DFT results

crystal  space group  case  theory  remark  result  experimental value
CaGa$_2$S$_4$ (calcium gallium sulfide)  #70  calcium monovacancy, 8b lattice site, (x, y, z) = (0.12, 0.12, 0.62), growth limit where this defect forms most easily  r2SCAN with HSE06 band edges  further charges may be stable  E$_{form}$ (E$_F$ at midgap) 0.36 eV  -
ZrNi4Sn  F-43m  -  GGA-PBEsol  -  lowest zone-center optical phonon frequency (negative if imaginary) 43.57 cm^-1  -
majindeite (Mg$_2$Mo$_3$O$_8$)  -  -  r2SCANh  -  theoretical bandgap energy 2.78 eV  -
PtAu3  Pmmm  (110) surface, 4.6 Å film  r2SCAN+SOC  -  theoretical bandgap energy 0.00 eV  -
Ce$_4$O$_4$S$_3$  #55  -  r²SCAN  -  magnetization M 0.04 μB/atom  -
KBiGeS3  P21/m  -  r2SCAN+rVV10  -  formation energy per atom -0.69 eV atom⁻¹  -
orthorhombic antimony(III) selenide  #62  -  r2SCAN+rVV10 shifted to the HSE06 gap  -  refractive index n$_a$ at 589 nm 3.98; refractive index n$_b$ at 589 nm 4.21; n$_c$(589 nm) 3.45  refractive index 4.939 (at 800 nm, crystalline state, ellipsometry), refractive index 5.132 (at 633 nm, crystalline state, ellipsometry)
Ca$_2$CuSb$_2$  #36  -  r2SCAN+rVV10  -  volume 26.6 Å3/atom  -
YMg2Sn2  P4/mmm  -  r²SCAN  -  bulk modulus K 56 GPa  -
Mg14GaSi  Amm2  -  r²SCAN  -  imaginary part of the interband dielectric function at 0.5 eV 199; imaginary part of the interband dielectric function at 0.75 eV 146; imaginary part of the interband dielectric function at 1 eV 79; imaginary part of the interband dielectric function at 1.25 eV 49; imaginary part of the interband dielectric function at 1.5 eV 30; imaginary part of the interband dielectric function at 2 eV 15  -
ZrCu6Al  P4/mmm  on the lattice of ZrPt6Al  HSE  -  theoretical bandgap energy 0.00 eV  -
F$_8$MoOW  #8  -  MS2  -  maximum spin magnetic moment on a single atom 1.437 Bohr magnetons  -
tetragonal Gd$_2$BiO$_2$(101)/hexagonal InN(10-10) interface  -  -  r2SCAN+rVV10  this method failed a lab check: work of separation  interfacial work of separation 1.49 J/m²  -
O$_4$WY  #5  -  r2SCAN+U  without LO-TO splitting  highest-frequency Γ mode without LO–TO splitting 845 cm^-1  -
HIOSr  #12  neutral strontium monovacancy, 32-atom host supercell, chemical potentials taken from the elemental phases  GGA-PBEsol  -  formation energy E$_f$ 8.67 eV  -
As$_7$Ga$_5$In$_2$  #119  -  HSE03+SOC  -  theoretical E$_g$ (direct) 0.653 eV  -